DFT results

Compound	Symmetry	Case	experiment	Method	Remark	Result
CsBS3O11	P21/c, monoclinic	-	-	r²SCAN shifted to the HSE06 gap	-	long-wavelength refractive index 1.54; high-frequency dielectric constant 2.37; refractive index at a wavelength of 589 nm 1.55; long-wavelength Δn 0.009; optical anisotropy Δn (589 nm) 0.009; Abbe no. 82
CsYbSe2	P63/mmc, hexagonal	-	-	r²SCAN+rVV10	-	magnetic moment per atom 0.00 μB per atom
cinnabar-type HgTe	-	-	HgTe (F-43m): band gap 0.0 eV (300 K)	HSE06	-	theoretical minimum direct energy gap 1.10 eV
RbLiSO4	F-43m	-	-	PBEsol	without LO-TO splitting	highest-frequency Γ mode without LO–TO splitting 1117 1/cm
KUH2Cl8	P-1	-	-	r²SCAN+rVV10	-	minimum hydrogen–chlorine bond distance d_min 1.30 Å; minimum uranium–chlorine bond distance d_min 2.49 Å; minimum potassium–chlorine bond distance d_min 3.14 Å
Sr4HfO6	R-3c, rhombohedral	-	-	Boltzmann equation in the hybrid HSE06	-	relative coherence contribution to the lattice thermal conductivity at 300 K (BTE, HSE06) 17.83 %; ratio of maximum to minimum directional lattice thermal conductivity at 300 K from the Boltzmann transport equation with HSE06 1.52; lowest principal lattice thermal conductivity (LTC) at 300 K from an HSE06 phonon BTE calculation 2.23 W m⁻¹ K⁻¹; avg. phonon linewidth/frequency (300 K, BTE, HSE06) 3.16 %; orientation-averaged phonon thermal conductivity at 300 K calculated with the HSE06 hybrid functional 2.61 W m⁻¹ K⁻¹
Co8BC3	C2/m	spins alternating (001) planes	-	PBEsol	-	average DOS within approximately ±0.4 eV of the Fermi level 1.093 states/eV per atom; electron spin polarization in an energy window around E_F -7.27 %; maximum site-projected spin moment 0.092 μB; relative energy (reference: run with ferromagnetic initial moments) 0.00 meV per Co atom
Ti2IrGe2	C2/m	-	-	r2SCAN	-	lattice constant a 9.647 Å; b-axis lattice constant 3.918 Å; unit-cell edge length c 9.426 Å
RbYSeTe	R3m, rhombohedral	-	-	PBEsol	-	lowest q = 0 optical phonon frequency ν_opt (minus sign if imaginary) 68.63 1/cm; mean clamped-ion dielectric constant 6.391; zero-frequency electronic refractive index (directional average) 2.528; Δn (n_e − n_o) -0.418
RhBr3	C2/m, monoclinic	-	-	r²SCAN+SOC	The undoped crystal's own electrons and holes change the coefficient by 10 μV/K or more up to 10¹⁸ per cm³ at 900 K, and the second set's often at heavier doping and lower temperature too. Those values hang on the gap, and on giving electrons and holes the same relaxation time. r2SCAN usually makes a gap too narrow. HSE06 gives these bands a gap of 2.49 eV	intrinsic electrical conductivity in the most conductive direction divided by the relaxation time at 900 K 0.0024 ×10¹⁸ per Ω m s; σ/τ (no doping, second principal direction, T = 900 K) 0.0017 ×10¹⁸ per Ω m s; undoped σ/τ along the least conducting axis at 900 K 0.0017 ×10¹⁸ per Ω m s
SbSeI	P63mc, hexagonal	-	-	rev-vdW-DF2	-	lowest q = 0 optical phonon frequency ν_opt (minus sign if imaginary) 19.63 1/cm; κ_L perpendicular to c at 300 K 2.617 W m⁻¹ K⁻¹
Ba3ScP3	P21/c	-	-	r²SCAN+rVV10	-	energy above the ground-state hull 5 meV atom⁻¹; cohesion energy 4.46 eV per atom; density ρ 3.99 g/cm^3